First-principles data

DFT-r2SCAN gives the neutral Ni vacancy (V_Ni) in Sn₄Ni₃U₃ [I4̄3d] (Ni-rich chemical potentials) a defect formation enthalpy ΔH_f of 1.02 eV.

r2SCAN+rVV10 predicts that a neutral Mo vacancy in WMo3Se8 [P-6m2] (site 1b at 0 0 0.5, Mo-rich) has a defect formation enthalpy ΔH_f of 6.02 eV.

DFT-r2SCAN predicts that the neutral As vacancy (V_As) in AlZnAsSe [R3m] (As-rich chemical potentials) (remark: ends as Zn on As's site beside a vacancy of Zn) has a defect formation enthalpy ΔH_f of 4.52 eV.

DFT (LDA) gives a neutral Bi-on-Te antisite (Bi_Te) (site 3 of 8) in Bi₂Sb₄SeTe₈ [P3m1] (45-atom supercell, referenced to the pure elements) (remark: doubtful: it includes the strain energy of another functional's geometry) a defect formation enthalpy ΔH_f of 1.07 eV.

DFT-r2SCAN predicts that the neutral O vacancy (V_O) in WAl₂O₆ [P4₂/mnm] (O-rich chemical potentials, position 8j, (x, y, z) = (0.3, 0.3, 0.33)) has a defect formation enthalpy ΔH_f of 5.50 eV.

DFT-PBEsol gives a neutral Al vacancy (7-fold site) in Ca2Al3Si4 [P21] (36-atom cell, from the pure elements) (remark: doubtful) a defect formation enthalpy ΔH_f of 0.03 eV.

DFT (LDA) predicts that a neutral Zn vacancy (site 2 of 2) in TaIrZn2 [I-4m2] (32-atom cell, from the pure elements) (remark: doubtful: it includes the strain energy of another functional's geometry) has a defect formation enthalpy ΔH_f of 1.40 eV.

DFT-HSE06 gives the neutral Au vacancy (V_Au) (site 3 of 3) in Ga₃InAu₄La₂ [P4̄m2] (30-atom supercell, referenced to the pure elements) (remark: doubtful: it includes the strain energy of another functional's geometry) a defect formation enthalpy ΔH_f of 1.51 eV.